Simulation summary

formula	space group	functional	remark	result
Hf$_3$TaSe$_8$	No. 10	rVV10	-	cell volume V 298.8 Å³; number of atoms in the cell 12
Rb$_2$TiCl$_4$Br$_2$	No. 139	LDA	-	unit cell volume (Z = 2) 466.6 Å³; volume per atom 25.92 Å³
MnSn2	P4/mmm	GGA-PBEsol	not the ground state	unit cell volume 64.49 Å³; number of atoms in the cell 3; volume per atom 21.50 Å³
W$_3$SSe$_5$	No. 8	r2SCAN+D3(BJ)	-	unit cell volume (Z = 2) 363.2 Å³
RbLiGa$_2$Te$_4$	No. 144	HSE06	-	unit cell volume 810.2 Å³; number of formula units Z 3; volume per atom 33.76 Å³
Cu4BiP3S4	Pm	GGA-PBEsol	-	unit cell volume (12 atoms) 222.8 Å³
Li2MnTeSe	R3m	r²SCAN	-	unit cell volume (hexagonal axes) 356.6 Å³; number of atoms in the cell 15
Al4CN2O	I-42m	CHGNet 0.3.0 (machine-learned potential)	-	cell volume V 178.6 Å³; number of atoms in the cell 16
Ba$_4$C$_2$N$_4$Br$_2$ICl	No. 1	MACE-MPA-0 (machine-learned potential)	-	unit cell volume 390.5 Å³; number of atoms in the cell 14
Cd$_8$STe$_7$	No. 47	GGA-PBEsol	-	volume of the unit cell 420.0 Å³; number of formula units Z 1
B$_2$NP	No. 160	GGA-PBEsol	-	unit cell volume (hexagonal axes) 104.5 Å³; number of formula units Z 3
ScGa4AlAs6	P3m1	OFR2	-	unit-cell volume (12 atoms) 280.2 Å³